DFT results

Ti3VC2Ge2 (P3m1, trigonal)
functional: DFT-r2SCAN
theoretical bandgap energy: 0.00 eV

Na2ZrGeTe4 (P2/m, monoclinic)
functional: r2SCAN+rVV10
n-type DOS effective mass: 1.0 m_0
effective conduction band density of states (300 K): 2.6e+19 cm^-3
E_CB2 − E_CB1: 0.85 eV
mh*: 0.24 m_0
hole DOS effective mass: 0.32 m_0
hole effective density of states (Nv) at room temperature: 4.5e+18 cm^-3

In2GaAl2N5 (R3m, rhombohedral)
functional: DFT (LDA)
remark: doubtful: it includes the strain energy of another functional's geometry
formation energy: -0.84 eV/atom

sphalerite ZnTe, V_{Te}-H_{i} associate
functional: DFT-r2SCAN
remark: the host may rearrange around v_Te–H_i(-1); v_Te–H_i can rearrange into a lower defect
metastable (0/-1) level relative to the valence band maximum: 0.60 eV

Sc4CoNi3 (P4/mmm, tetragonal)
functional: DFT-r2SCAN
worst-axis ρ0λ: 50.4 ×10⁻¹⁶ Ω m²

Mg8ZnAl2 (Immm)
functional: DFT-r2SCAN
plasma frequency: 5.70 eV
Fermi velocity vF (rms): 8.61 ×10⁵ m/s
ρ0 × λ: 13.8 ×10⁻¹⁶ Ω m²
minimum plasma frequency: 5.50 eV
plasma frequency along the direction where it is highest: 5.93 eV
ρ0λ along the best axis: 13.4 ×10⁻¹⁶ Ω m²

Pd5AuSn3 (P6_3/mcm, hexagonal)
functional: DFT-r2SCAN
atomic volume: 17.2 Å³ per atom

Ba2Pd6SiP (R-3m, rhombohedral)
functional: DFT-r2SCAN
imaginary part of the interband dielectric function at 3 eV: 11
imaginary part of the interband dielectric function at 5 eV: 5.0

Sr2C3 (Fdd2, orthorhombic), p-type carriers
functional: HSE06 with spin–orbit coupling
thermoelectric power (TEP) at room temperature with doping of 1e+18 per cubic centimetre: 560 μV K⁻¹
thermoelectric power (TEP) at room temperature with doping of 1e+19 per cubic centimetre: 364 μV K⁻¹
thermoelectric power (TEP) at room temperature with doping of 1e+20 per cubic centimetre: 183 μV K⁻¹
thermoelectric power (TEP) at room temperature with doping of 1e+21 per cubic centimetre: 59 μV K⁻¹

Al2Ga4SbPAs4 (Cm)
functional: DFT-PBEsol
lowest optical phonon frequency at Γ (imaginary shown as negative): 59.12 cm-1

Sc6GaSi2 (Immm, orthorhombic)
functional: DFT-r2SCAN
magnetic moment: 0.00 μB/atom

AgHg2AlTe4 (I-42m)
functional: HSE06 with spin–orbit coupling
intrinsic electrical conductivity in the a direction divided by the relaxation time at 600 K: 0.0027 ×10¹⁸ per Ω m s
intrinsic electrical conductivity in the a direction divided by the relaxation time at 900 K: 0.053 ×10¹⁸ per Ω m s
σcc/τ at zero doping and T = 600 K: 0.0025 ×10¹⁸ per Ω m s
σcc/τ at zero doping and T = 900 K: 0.048 ×10¹⁸ per Ω m s

BaC6 (P63/mmc)
functional: DFT-r2SCAN
mean atoms-in-molecules (AIM) charge on Ba: 1.00 e
mean atoms-in-molecules (AIM) charge on C: -0.17 e

TlBr5 (Cm, monoclinic)
functional: r2SCAN+rVV10
hole effective mass mh* at 2° from [100]: 0.92 m_0
m*h,b: 1.3 m_0
hole effective mass at 2 degrees from the direction perpendicular to the ab plane: 11 m_0

InAlGe2 (P4/mmm, tetragonal)
functional: BEEF-vdW
remark: without LO-TO splitting
maximum zone-center phonon frequency (no LO-TO splitting): 189 cm-1

Rb2Ca2UO6 (C2/m, monoclinic)
functional: DFT-r2SCAN
splitting of the top two valence bands: 0.03 eV

Pd3Si (Pnma, orthorhombic), electron carriers
functional: r2SCAN with spin–orbit coupling
remark: The undoped crystal's own electrons and holes change the coefficient by 10 μV/K or more up to 10²¹ per cm³ at 300 K, up to 10²¹ at 600 K and up to 10²¹ at 900 K, and the second set's often at heavier doping and lower temperature too. Those values, of which some even have their sign reversed, hang on the overlap, and on giving electrons and holes the same relaxation time
thermoelectric power (TEP) at room temperature with doping of 1e+18 per cubic centimetre: -7 μV K⁻¹
thermoelectric power (TEP) at room temperature with doping of 1e+19 per cubic centimetre: -7 μV K⁻¹
thermoelectric power (TEP) at room temperature with doping of 1e+20 per cubic centimetre: -7 μV K⁻¹
thermoelectric power (TEP) at room temperature with doping of 1e+21 per cubic centimetre: -3 μV K⁻¹

Ti2Si (I4/mcm, tetragonal)
functional: DFT-r2SCAN
αV/3 at room temperature: 7.6 10⁻⁶/K
average linear thermal expansion coefficient between 300 and 1000 K: 8.5 10⁻⁶/K
direction-averaged linear thermal expansivity at room temperature from a full quasi-harmonic calculation: 7.8 10⁻⁶/K
thermal expansivity due to electrons: 0.1 10⁻⁶/K
Gruneisen constant at room temperature: 1.41
isochoric temperature derivative of pressure at room temperature: 3.3 MPa/K

PuPS4 (P-1, triclinic)
functional: r2SCAN+rVV10
saturation magnetic polarisation Js: 0.40 T

SnGeS3 (P2_1/c, monoclinic), V_{Sn} defect, in the growth that favours it most
functional: r2SCAN+rVV10 with HSE06 band edges
remark: further charges may be stable
defect formation energy at the valence band maximum (q = +2): 1.29 eV
defect formation energy at the valence band maximum (q = +1): 1.56 eV
defect formation energy at the valence band maximum (q = 0): 1.64 eV
defect formation energy at the valence band maximum (q = -1): 1.89 eV
defect formation energy at the valence band maximum (q = -2): 2.35 eV

cubic Na3SbSe4
functional: r2SCAN+rVV10
modulus of elasticity in shear: 6.4 GPa
Young's modulus: 17.8 GPa
Poisson ratio: 0.38
crystal density: 4.11 g/cm^3
bulk modulus B: 24.2 GPa
universal elastic anisotropy (AU): 1.2

Zr (R-3m, rhombohedral)
functional: DFT-r2SCAN
worst-axis ρ0λ: 13.9 ×10⁻¹⁶ Ω m²

CoIrSi (Pnma)
functional: DFT-r2SCAN
saturation magnetic polarisation Js: 0.44 T
Fermi-level spin polarization: -22 %

Os2Al3 (I4/mmm, tetragonal)
functional: r2SCAN+rVV10
atomic volume: 13.6 Å³ per atom